Simulation summary

Fm-3m LiCl(100) on Pbam Pb3O4(100); r²SCAN+rVV10 with HSE06 band edges; valence offset (film less substrate): -1.32 eV; conduction offset (film less substrate): 4.83 eV
Y2PbN [P4/nmm]; a learned potential, on a structure that the potential relaxed and DFT didn't; volume by a learned potential, on a structure that it relaxed and DFT didn't: 22.66 Å³ per atom; formation energy by a learned potential, on a structure that it relaxed and DFT didn't: -1.199 eV per atom; energy above rivals by a learned potential, on a structure that it relaxed and DFT didn't: 108 meV per atom
RbKAl2Si2 (rubidium potassium aluminum silicide) [P4mm, No. 99]; r²SCAN (remark: metallic, and in good metals electrons carry most of the heat); bulk over shear modulus: 1.30; longitudinal sound speed: 4.20 km/s; transverse sound speed: 2.58 km/s; mean sound speed: 2.85 km/s; Debye temperature: 286 K; minimum lattice thermal conductivity: 0.59 W/(m K)
BaGeSi [P213]; r²SCAN shifted to the HSE06 gap; direct absorption at 589 nm: 66 per μm; efficiency of an ideal solar cell 0.5 μm thick by direct absorption: 10.7 %